Calculated properties

1. Ba₃Al₂Si₃ (Cmcm, orthorhombic): r²SCAN conventional cell volume (32 atoms) 905.0 Å³, volume per atom 28.28 Å³
2. RbAgUS₃ (Cmcm, orthorhombic): r²SCAN unit cell volume (Z = 4) 636.5 Å³, volume per atom 26.52 Å³
3. Ca₂RhPuO₆ (P2₁/c, monoclinic): r²SCAN+U unit cell volume (Z = 2) 253.2 Å³
4. K3CmSb2O6 (P-3m1): r²SCAN volume of the unit cell 232.9 Å³, number of atoms in the cell 12, volume per atom 19.41 Å³
5. Pb₂LaVO₆ (Pmm2, orthorhombic): PBE unit cell volume (Z = 1) 176.2 Å³
6. ScPaS4 (C2/m): rev-vdW-DF2 unit-cell volume 298.0 Å³, number of atoms in the cell 12
7. VPd₂Pt (P4/mmm, tetragonal): HSE06 cell volume V (Z = 1) 58.78 Å³
8. In₆GaSb₇ (R3, rhombohedral): HISS volume of the conventional unit cell (hexagonal axes, 42 atoms) 1404 Å³, volume per atom 33.43 Å³
9. RbNaMg3O4 (Cm): r²SCAN cell volume 248.8 Å³, number of formula units Z 2, volume per atom 13.82 Å³
10. CdSnSBr₂ (Cmcm, orthorhombic): r²SCAN+rVV10 unit cell volume 541.4 Å³, number of formula units Z 4, volume per atom 27.07 Å³
11. Hf₃Ni₂Be₇ (R3̄m, rhombohedral): r²SCAN cell volume V (hexagonal axes, 36 atoms) 426.6 Å³, volume per atom 11.85 Å³
12. Ba₂SnF₈ (C2/m, monoclinic): r²SCAN volume of the conventional unit cell 404.1 Å³, number of formula units Z 2
13. Cs2BaSnI6 (P4/m): PET-MAD-S 1.6 (machine-learned potential) unit cell volume (10 atoms) 517.3 Å³, volume per atom 51.73 Å³
14. La₃GeN₃O₂ (Fmm2, orthorhombic): r²SCAN cell volume 1063 Å³, number of formula units Z 8
15. CrPd3Au (C2/c): PBEsol (remark: not the ground state) unit cell volume 296.7 Å³, number of atoms in the cell 20
16. ordered Hg₀.₅Zn₀.₅Se (R3m, rhombohedral): PBE unit cell volume (hexagonal axes) 650.2 Å³, number of atoms in the cell 24
17. Mg2Pd2Ga (Immm): HISS unit cell volume 174.3 Å³, number of formula units Z 2
18. zinc-blende GaP (F-43m): LDA unit cell volume (8 atoms) 156.3 Å³
19. Hf₂TiTe₂ (I4/mmm, tetragonal): r²SCAN+D4 cell volume V (10 atoms) 245.1 Å³
20. IrPd₃ (P2₁/m, monoclinic): LDA unit-cell volume 111.8 Å³, number of atoms in the cell 8
21. Ca₁₂YFe₃Al₄Zr₈Si₄O₄₈ (C2, monoclinic): r²SCAN+U unit cell volume 2002 Å³, number of atoms in the cell 160, volume per atom 12.51 Å³
22. Sr2Ca2Sb2S (I4/mmm): r²SCAN+rVV10 volume of the unit cell 458.2 Å³, number of formula units Z 2, volume per atom 32.73 Å³
23. GeSi₃ (R3m, rhombohedral): PBE unit-cell volume (hexagonal axes) 255.3 Å³, number of formula units Z 3
24. BaMnO3 (P63mc): PBE cell volume 138.3 Å³, number of atoms in the cell 10
25. C (Fd3̄m, cubic): r²SCAN+rVV10 unit cell volume 45.04 Å³, number of atoms in the cell 8
26. PbSnO₃ (C2/m, monoclinic): r²SCAN+rVV10 cell volume 303.2 Å³, number of atoms in the cell 20, volume per atom 15.16 Å³
27. LiSbS₂ (C2/c, monoclinic): r²SCAN unit cell volume (Z = 4) 345.3 Å³
28. hcp Rh (P63/mmc): PBEsol unit cell volume (2 atoms) 27.34 Å³
29. Cs2I3O8(IO3) (P63): r²SCAN unit-cell volume 642.3 Å³, number of formula units Z 2
30. Ca₃MgTe₄ (Pm3̄m, cubic): r²SCAN unit cell volume (8 atoms) 249.7 Å³
31. Pb4SnS3Se2 (I4/mmm): MACE-MPA-0 (machine-learned potential) volume of the conventional unit cell 561.8 Å³, number of atoms in the cell 20
32. GaAlPSb (R3m): PET-MAD-S 1.6+D3(BJ) (machine-learned potential) unit cell volume (hexagonal axes) 289.3 Å³, number of atoms in the cell 12